Computed values

r²SCAN+rVV10 predicts that CuAlP2S6 (R3) has a vibrational entropy (50 K) of 22 J/(mol K), a vibrational entropy (100 K) of 72 J/(mol K), a vibrational entropy (200 K) of 170 J/(mol K), a vibrational entropy (298 K) of 248 J/(mol K), a vibrational entropy (600 K) of 406 J/(mol K) and a vibrational entropy (1000 K) of 529 J/(mol K).
r²SCAN+rVV10 gives Cs2LiInCl6 (R-3m) a vibrational entropy (50 K) of 69 J/(mol K), a vibrational entropy (100 K) of 168 J/(mol K), a vibrational entropy (200 K) of 310 J/(mol K), a vibrational entropy (298 K) of 403 J/(mol K), a vibrational entropy (600 K) of 573 J/(mol K) and a vibrational entropy (1000 K) of 700 J/(mol K).
r²SCAN predicts that SrP3 (C2/m) has a vibrational entropy (50 K) of 11.2 J/(mol K), a vibrational entropy (100 K) of 35.6 J/(mol K), a vibrational entropy (200 K) of 80.0 J/(mol K), a vibrational entropy (298 K) of 112.8 J/(mol K), a vibrational entropy (600 K) of 178.0 J/(mol K) and a vibrational entropy (1000 K) of 227.6 J/(mol K).
r²SCAN predicts that superfluorous phase B (Mg10Si3O14F4) has a vibrational entropy (50 K) of 6 J/(mol K), a vibrational entropy (100 K) of 56 J/(mol K), a vibrational entropy (200 K) of 232 J/(mol K), a vibrational entropy (298 K) of 418 J/(mol K), a vibrational entropy (600 K) of 859 J/(mol K) and a vibrational entropy (1000 K) of 1228 J/(mol K).
r²SCAN+rVV10 gives MgAl2Se4 (I-42m) a vibrational entropy (50 K) of 25.9 J/(mol K), a vibrational entropy (100 K) of 74.2 J/(mol K), a vibrational entropy (200 K) of 156.8 J/(mol K), a vibrational entropy (298 K) of 217.0 J/(mol K), a vibrational entropy (600 K) of 331.8 J/(mol K) and a vibrational entropy (1000 K) of 420.0 J/(mol K).
r²SCAN gives NASICON-type NTP (NaTi2(PO4)3) a vibrational entropy (50 K) of 18 J/(mol K), a vibrational entropy (100 K) of 72 J/(mol K), a vibrational entropy (200 K) of 191 J/(mol K), a vibrational entropy (298 K) of 295 J/(mol K), a vibrational entropy (600 K) of 536 J/(mol K) and a vibrational entropy (1000 K) of 743 J/(mol K).
r²SCAN+rVV10 predicts that Fr2LiBiBr6 (Fm-3m) has a vibrational entropy (50 K) of 141 J/(mol K), a vibrational entropy (100 K) of 273 J/(mol K), a vibrational entropy (200 K) of 432 J/(mol K), a vibrational entropy (298 K) of 528 J/(mol K), a vibrational entropy (600 K) of 701 J/(mol K) and a vibrational entropy (1000 K) of 828 J/(mol K).
r²SCAN+rVV10 gives C4H6CaN6O8P2 (P21/c) a vibrational entropy (50 K) of 40 J/(mol K), a vibrational entropy (100 K) of 113 J/(mol K), a vibrational entropy (200 K) of 240 J/(mol K), a vibrational entropy (298 K) of 351 J/(mol K), a vibrational entropy (600 K) of 629 J/(mol K) and a vibrational entropy (1000 K) of 896 J/(mol K).
r²SCAN+rVV10 gives TlBiSe2 (R-3m) a vibrational entropy (50 K) of 46.8 J/(mol K), a vibrational entropy (100 K) of 99.2 J/(mol K), a vibrational entropy (200 K) of 163.2 J/(mol K), a vibrational entropy (298 K) of 202.0 J/(mol K), a vibrational entropy (600 K) of 271.2 J/(mol K) and a vibrational entropy (1000 K) of 322.0 J/(mol K).
r²SCAN gives MgCN2 (magnesium carbodiimide) (R-3m) a vibrational entropy (50 K) of 1.6 J/(mol K), a vibrational entropy (100 K) of 9.2 J/(mol K), a vibrational entropy (200 K) of 33.6 J/(mol K), a vibrational entropy (298 K) of 56.4 J/(mol K), a vibrational entropy (600 K) of 107.6 J/(mol K) and a vibrational entropy (1000 K) of 152.0 J/(mol K).
r²SCAN gives ZnH2Se2O8 (P21/c) a vibrational entropy (50 K) of 25 J/(mol K), a vibrational entropy (100 K) of 74 J/(mol K), a vibrational entropy (200 K) of 168 J/(mol K), a vibrational entropy (298 K) of 243 J/(mol K), a vibrational entropy (600 K) of 413 J/(mol K) and a vibrational entropy (1000 K) of 559 J/(mol K).
r²SCAN gives Tb2SnS5 (Pbam) a vibrational entropy (50 K) of 24.0 J/(mol K), a vibrational entropy (100 K) of 77.6 J/(mol K), a vibrational entropy (200 K) of 176.0 J/(mol K), a vibrational entropy (298 K) of 246.4 J/(mol K), a vibrational entropy (600 K) of 379.2 J/(mol K) and a vibrational entropy (1000 K) of 480.0 J/(mol K).
r²SCAN predicts that ordered Ba0.5Sr0.5AgTeF (P4mm) has a vibrational entropy (50 K) of 32.4 J/(mol K), a vibrational entropy (100 K) of 76.0 J/(mol K), a vibrational entropy (200 K) of 135.2 J/(mol K), a vibrational entropy (298 K) of 172.8 J/(mol K), a vibrational entropy (600 K) of 241.2 J/(mol K) and a vibrational entropy (1000 K) of 292.0 J/(mol K).
r²SCAN predicts that orthorhombic ZnSb (Pbca) has a vibrational entropy (50 K) of 13.2 J/(mol K), a vibrational entropy (100 K) of 34.6 J/(mol K), a vibrational entropy (200 K) of 64.4 J/(mol K), a vibrational entropy (298 K) of 83.4 J/(mol K), a vibrational entropy (600 K) of 117.6 J/(mol K) and a vibrational entropy (1000 K) of 143.0 J/(mol K). Experiment gives it a standard entropy of 19.756 cal/(mol K) (298 K).
r²SCAN+rVV10 predicts that Ba4ZrAs4 (P42/nmc) has a vibrational entropy (50 K) of 76.5 J/(mol K), a vibrational entropy (100 K) of 180.9 J/(mol K), a vibrational entropy (200 K) of 316.8 J/(mol K), a vibrational entropy (298 K) of 403.2 J/(mol K), a vibrational entropy (600 K) of 557.1 J/(mol K) and a vibrational entropy (1000 K) of 671.4 J/(mol K).
r²SCAN predicts that HfCr2 (Fd-3m) has a vibrational entropy (50 K) of 6.9 J/(mol K), a vibrational entropy (100 K) of 27.9 J/(mol K), a vibrational entropy (200 K) of 66.3 J/(mol K), a vibrational entropy (298 K) of 93.3 J/(mol K), a vibrational entropy (600 K) of 143.7 J/(mol K) and a vibrational entropy (1000 K) of 181.5 J/(mol K).
r²SCAN+rVV10 gives Pd2Se3 (Cmcm) a vibrational entropy (50 K) of 25.5 J/(mol K), a vibrational entropy (100 K) of 68.5 J/(mol K), a vibrational entropy (200 K) of 137.0 J/(mol K), a vibrational entropy (298 K) of 183.0 J/(mol K), a vibrational entropy (600 K) of 267.5 J/(mol K) and a vibrational entropy (1000 K) of 331.0 J/(mol K).
r²SCAN gives Pd2ZrO6 (P-31m) a vibrational entropy (50 K) of 5.4 J/(mol K), a vibrational entropy (100 K) of 28.8 J/(mol K), a vibrational entropy (200 K) of 90.0 J/(mol K), a vibrational entropy (298 K) of 147.6 J/(mol K), a vibrational entropy (600 K) of 279.0 J/(mol K) and a vibrational entropy (1000 K) of 387.9 J/(mol K).
r²SCAN+U predicts that BaMo3(BO3)4 (C2) has a vibrational entropy (50 K) of 20 J/(mol K), a vibrational entropy (100 K) of 78 J/(mol K), a vibrational entropy (200 K) of 208 J/(mol K), a vibrational entropy (298 K) of 322 J/(mol K), a vibrational entropy (600 K) of 584 J/(mol K) and a vibrational entropy (1000 K) of 812 J/(mol K).
r²SCAN predicts that Ho2Sn2O7 (Fd-3m) has a vibrational entropy (50 K) of 18 J/(mol K), a vibrational entropy (100 K) of 62 J/(mol K), a vibrational entropy (200 K) of 153 J/(mol K), a vibrational entropy (298 K) of 230 J/(mol K), a vibrational entropy (600 K) of 395 J/(mol K) and a vibrational entropy (1000 K) of 529 J/(mol K).
r²SCAN gives Ca2InRuO6 (P21/c) a vibrational entropy (50 K) of 9 J/(mol K), a vibrational entropy (100 K) of 44 J/(mol K), a vibrational entropy (200 K) of 128 J/(mol K), a vibrational entropy (298 K) of 200 J/(mol K), a vibrational entropy (600 K) of 353 J/(mol K) and a vibrational entropy (1000 K) of 475 J/(mol K).
r²SCAN+U gives Mn5CrO8 (C2/m) a vibrational entropy (50 K) of 10 J/(mol K), a vibrational entropy (100 K) of 49 J/(mol K), a vibrational entropy (200 K) of 151 J/(mol K), a vibrational entropy (298 K) of 246 J/(mol K), a vibrational entropy (600 K) of 458 J/(mol K) and a vibrational entropy (1000 K) of 627 J/(mol K).
r²SCAN gives KSmP2S6 (P21) a vibrational entropy (50 K) of 34 J/(mol K), a vibrational entropy (100 K) of 99 J/(mol K), a vibrational entropy (200 K) of 209 J/(mol K), a vibrational entropy (298 K) of 290 J/(mol K), a vibrational entropy (600 K) of 450 J/(mol K) and a vibrational entropy (1000 K) of 574 J/(mol K).
r²SCAN predicts that SrGaIrO5 (C2/c) has a vibrational entropy (50 K) of 12.8 J/(mol K), a vibrational entropy (100 K) of 43.2 J/(mol K), a vibrational entropy (200 K) of 107.2 J/(mol K), a vibrational entropy (298 K) of 162.4 J/(mol K), a vibrational entropy (600 K) of 281.6 J/(mol K) and a vibrational entropy (1000 K) of 378.4 J/(mol K).